Simulation summary

intermetallic Sr₂AuSn₆ in Amm2, orthorhombic; r2SCAN; number of electrons in occupied 5d states per Au atom: 9.7; centroid of the occupied Au 5d PDOS (EF = 0): -5.33 eV; number of electrons in occupied 5s states per Sn atom: 1.6; centroid of the occupied Sn 5s PDOS (EF = 0): -7.20 eV; number of electrons in occupied 5p states per Sn atom: 2.9; centroid of the occupied Sn 5p PDOS (EF = 0): -2.58 eV
Mn₂RhTe₆ (manganese rhodium telluride) in P3̄1m, trigonal; r2SCAN with spin–orbit coupling; magnetocrystalline anisotropy K: 1.21 MJ/m³; magnetic anisotropy energy (MAE): 0.87 meV per magnetic atom
Cu4 Ge1 S6 Sn1 in Cm, monoclinic, +3% biaxial strain in the (100) plane, other dimensions held; PBEsol (remark: without LO-TO splitting); highest Γ-point phonon frequency: 333 cm-1
F2 Na1 O2 V1 in P2₁, monoclinic, antisite O on the F sublattice, site 2a at 0.12 1.0 0.89, in the growth that favours it most; r2SCAN with HSE06 band edges; ΔHf (EF = E_VBM + Eg/2): 1.41 eV
Mo2GaB in P63/mmc; PBEsol; bulk modulus B0: 208 GPa
RbPuS4 in P4/nbm; r2SCAN; closest S–S contact distance: 2.11 Å; minimum Pu–S interatomic distance: 2.91 Å; minimum Rb–S interatomic distance: 3.46 Å
CoPt₂Ge₄ (cobalt platinum germanide) in C2/m, monoclinic, (110) surface, 9.5 Å film; LDA; density of states within about 0.2 eV of the Fermi energy: 0.421 states/eV per atom
L12 TiPd3 in Pm-3m, As substituting for Pd, 1 in 24; PBEsol; substitution energy: 1.85 eV
YScBiSe (yttrium scandium bismuth selenide) in R3m, rhombohedral; r2SCAN+rVV10; Vzz(Bi): -3.20 ×10²¹ V/m²; (Vxx − Vyy)/Vzz at the Bi site: 0.00; magnitude of CQ(Bi): 32.6 MHz; highest NQR transition frequency for Bi: 5.44 MHz; Vzz(Se): -2.88 ×10²¹ V/m²; (Vxx − Vyy)/Vzz at the Se site: 0.00
Sr2CaPt9 in R-3m; r2SCAN; cell volume per atom: 19.0 A^3/atom
Ag2 Se3 Si1(100) surface in Cmc2₁, orthorhombic, 12.0 Å film; PBEsol; E_vac − E_VBM: 5.38 eV
Ni₄Pd₂O₉ (nickel palladium oxide) in P3̄c1, trigonal; r2SCAN+U; Ni 3d projected DOS at the Fermi level (states/eV per Ni atom): 0.23; Pd 4d projected DOS at the Fermi level (states/eV per Pd atom): 0.15; O 2p projected DOS at the Fermi level (states/eV per O atom): 0.26
Rh2(SO4)3 in R-3, at 600 K; r2SCAN; 50% quantile of the κL-weighted phonon frequency distribution for a 100 nm grain size: 60 cm-1
chalcopyrite Ga₀.₅Al₀.₅P, interstitial H; HSE06; trap level Et − Ev (+1/−1): 1.24 eV; trap depth Ec − Et (+1/−1): 1.04 eV
CuMgNiO3 in Cm, start: HSE06; G0W0@HSE06; smallest same-spin direct gap from G0W0 on top of HSE06: 3.75 eV; valence band edge spin splitting (HSE06+G0W0): 0.17 eV
Mg8Ga3Ge2 in Cmmm; r2SCAN; Vzz(Ge): 4.70 ×10²¹ V/m²; (Vxx − Vyy)/Vzz at the Ge site: 0.18; magnitude of CQ(Ge): 22.3 MHz; highest NQR transition frequency for Ge: 3.70 MHz
La4Mg3Ga in R-3m; HSEsol; theoretical band gap: 0.00 eV
intermetallic HfTiMoNi in F4̄3m, cubic; PET-OMat-S (machine-learned potential); lowest zone-centre optic mode frequency (negative when imaginary): 166.4 cm-1
intermetallic HfCoZn₁₁ in C2/m, monoclinic; r2SCAN; Vzz(Hf): -10.4 ×10²¹ V/m²; (Vxx − Vyy)/Vzz at the Hf site: 0.26; magnitude of CQ(Hf): 844 MHz; highest NQR transition frequency for Hf: 180 MHz; Vzz(Co): 3.52 ×10²¹ V/m²; (Vxx − Vyy)/Vzz at the Co site: 0.35
K5Pr4Si4O16F in I-4; r2SCAN; elastic constant C16: -12.0 GPa
As1 Ga1 In1 N1(112̄0) surface in P3m1, trigonal, 7.5 Å film; WC; conduction band minimum below the vacuum level: 4.50 eV
amorphous hafnium aluminum oxide (Al/(Hf+Al) = 0.24); r2SCAN with HSE06's shift (remark: a learned potential made the glass); theoretical Tauc gap energy ET: 5.470 eV; n at 633 nm: 2.007
SrPtO₃ (strontium platinum oxide) in Imma, orthorhombic; LDA (remark: doubtful: the gap is so narrow that the bands may be crossed or inverted); theoretical smallest direct gap: 0.185 eV
Mg3(SO4)2(OH)2 in P43212; r2SCAN; hole effective mass mh* in the (001) plane: 4.4 m0; hole effective mass along c: 13 m0
Zr2Zn2In in P4/mbm; r2SCAN; Vzz(Zr): 9.73 ×10²¹ V/m²; (Vxx − Vyy)/Vzz at the Zr site: 0.04; magnitude of CQ(Zr): 41.4 MHz; highest NQR transition frequency for Zr: 12.4 MHz; Vzz(Zn): -2.19 ×10²¹ V/m²; (Vxx − Vyy)/Vzz at the Zn site: 0.80
O6 Ru1 Sb1 Sc1 in P4₂nm, tetragonal; r2SCAN; largest sphere-integrated spin magnetic moment: 1.15 μ_B; E(best non-AM order) − E(best AM order): -2.1 meV per magnetic atom
intermetallic Sc₂NiGa₃ in Cm, monoclinic; r2SCAN; worst-axis resistivity scaling figure of merit ρ0 × λ: 22.2 ×10⁻¹⁶ Ω m²
V₂Cr₄Al₃C₃ (vanadium chromium aluminum carbide) in C2/c, monoclinic; r2SCAN; formation energy per atom: -0.28 eV/atom
AlN(0001̄) contacted by PdIn; r2SCAN; specific interfacial energy: 2.07 J m⁻²
Na₂TiVO₅ (sodium titanium vanadium oxide) in Cmc2₁, orthorhombic; r2SCAN+U; electron m* (∥ a): 4.2 m0; electron effective mass me* along the b direction: 5.3 m0
LaRu₂Al₂B (lanthanum ruthenium aluminum boride) in P4/mmm, tetragonal; r2SCAN; elastic constant C11: 338 GPa; elastic constant C12: 89.8 GPa; elastic constant C13: 51.4 GPa; elastic constant C33: 223 GPa; elastic constant C44: 79.2 GPa; elastic constant C66: 112 GPa
intermetallic TaNbCrMn in P4mm, tetragonal; r2SCAN; logarithmic volume derivative of the magnetic moment: 4.19; bulk modulus (K): 218 GPa